First-principles data

Q: What does r2SCAN+rVV10 with HSE06 band edges give for R-3m KErS2(10-14) on Pmn21 Te2SO7(110) (remark: 4f levels left out)?
A: The valence band lineup (KErS2 measured from Te2SO7) is 2.03 eV and the conduction band lineup (KErS2 measured from Te2SO7) is 0.41 eV.

Task: estimate the r2SCAN+rVV10 with HSE06 band edges result for SiC2N4(100) grown on Ba2ZrO4(001).
Answer: valence band lineup (SiC2N4 measured from Ba2ZrO4) -0.38 eV and conduction band lineup (SiC2N4 measured from Ba2ZrO4) 0.57 eV

Task: estimate the r2SCAN+rVV10 with HSE06 band edges result for MgS(100) grown on TmN(100) (remark: 4f levels left out).
Answer: valence band lineup (MgS measured from TmN) -1.68 eV and conduction band lineup (MgS measured from TmN) 1.22 eV

Task: estimate the r2SCAN+rVV10 with HSE06 band edges result for Ga2AsP(100) [zincblende (110)] grown on AuBr(001).
Answer: valence band lineup (Ga2AsP measured from AuBr) 0.50 eV and conduction band lineup (Ga2AsP measured from AuBr) -0.25 eV

Task: estimate the r2SCAN+rVV10 with HSE06 band edges result for tetragonal GeO2(101) grown on LaAsTe(100).
Answer: valence band lineup (GeO2 measured from LaAsTe) -3.56 eV and conduction band lineup (GeO2 measured from LaAsTe) -0.26 eV

Task: estimate the r2SCAN+rVV10 with HSE06 band edges result for Sb2S3(100) grown on InSb(110).
Answer: valence band lineup (Sb2S3 measured from InSb) -1.03 eV and conduction band lineup (Sb2S3 measured from InSb) 0.66 eV

Q: What does r2SCAN+rVV10 with HSE06 band edges give for cubic CdSe(110) grown on CuGaTe2(110)?
A: The valence band lineup (CdSe measured from CuGaTe2) is -1.06 eV.

Q: What does r2SCAN+rVV10 with HSE06 band edges give for HfO2(001) (Pbca) grown on Ba2OTe(001)?
A: The valence band lineup (HfO2 measured from Ba2OTe) is -3.95 eV and the conduction band lineup (HfO2 measured from Ba2OTe) is -0.35 eV.